First-principles data

DFT-r2SCAN run on AlFe₅Si₄ in Immm, no. 71 finished: conventional cell volume = 412.8 Å³, number of atoms in the cell = 40
DFT-r2SCAN run on CaLa2Si2S2 in R-3m finished: conventional cell volume (hexagonal axes, 42 atoms) = 981.5 Å³
DFT-r2SCAN run on CoMn₃Si in P2₁3, no. 198 finished: conventional cell volume (20 atoms) = 248.2 Å³
MACE-MPA-0 (machine-learned potential) run on NbRuO₄ in Cmmm, no. 65 finished: conventional cell volume (Z = 2) = 140.0 Å³
DFT-r2SCAN run on Ti₂NiS₄ in C2/m, no. 12 finished: conventional cell volume (14 atoms) = 227.8 Å³
DFT (LDA) run on RuB in P-6m2 finished: conventional cell volume = 19.45 Å³, number of formula units Z = 1
DFT-r2SCAN run on ZnAuPt₂ in P4/mmm, no. 123 finished: conventional cell volume = 61.04 Å³, number of atoms in the cell = 4
DFT-r2SCAN run on zinc-blende GaSb in F4̄3m, no. 216 finished: conventional cell volume = 231.1 Å³, number of formula units Z = 4, volume per atom = 28.89 Å³